Simulation summary

Interstitial N in amorphous InGaZnO4 (mean over sites) was studied in HSE06 (remark: this method missed its lab check; a learned potential made the glass), where its vertical charge transition level above the VBM, charge 0 to +1 equals 0.44 eV, its vertical (Franck–Condon) 0 → +1 transition level below the CBM equals 2.26 eV, its vertical charge transition level above the VBM, charge -1 to 0 equals 0.74 eV, its vertical (Franck–Condon) -1 → 0 transition level below the CBM equals 1.93 eV, its vertical charge transition level above the VBM, charge -2 to -1 equals 0.76 eV and its vertical (Franck–Condon) -2 → -1 transition level below the CBM equals 1.91 eV. Within HSE06, Sb on La's site in amorphous La2O3 (mean over sites) (remark: this method missed its lab check; a learned potential made the glass) is found to have a vertical charge transition level above the VBM, charge +1 to +2 of 1.03 eV, a vertical (Franck–Condon) +1 → +2 transition level below the CBM of 3.72 eV, a vertical charge transition level above the VBM, charge +1 to 0 of 3.43 eV, a vertical (Franck–Condon) +1 → 0 transition level below the CBM of 1.32 eV, a vertical charge transition level above the VBM, charge 0 to +1 of 0.13 eV and a vertical (Franck–Condon) 0 → +1 transition level below the CBM of 4.62 eV. Zr incorporated on the Al site in a-LaAlO$_3$ (mean value for the sites sampled) was studied in HSE06 (remark: this method missed its lab check; a learned potential made the glass), where its vertical charge transition level above the VBM, charge 0 to +1 equals 3.07 eV, its vertical (Franck–Condon) 0 → +1 transition level below the CBM equals 2.20 eV, its vertical charge transition level above the VBM, charge -1 to 0 equals 4.03 eV and its vertical (Franck–Condon) -1 → 0 transition level below the CBM equals 1.24 eV. Sn incorporated on the Al site in a-Zr$_2$Al$_2$O$_7$ (mean value for the sites sampled) was studied in HSE06 (remark: this method missed its lab check; a learned potential made the glass), where its vertical charge transition level above the VBM, charge 0 to +1 equals 2.07 eV, its vertical (Franck–Condon) 0 → +1 transition level below the CBM equals 3.21 eV, its vertical charge transition level above the VBM, charge 0 to -1 equals 4.56 eV, its vertical (Franck–Condon) 0 → -1 transition level below the CBM equals 0.71 eV, its vertical charge transition level above the VBM, charge -1 to 0 equals 1.67 eV and its vertical (Franck–Condon) -1 → 0 transition level below the CBM equals 3.60 eV.